DFT results

Mg3PI3 [Pm] by SCAN → unit-cell volume (7 atoms) 239.9 Å³
manganese rhodium sulfide MnRh3S4 [P-43m, cubic] by r²SCAN → unit cell volume (8 atoms) 156.2 Å³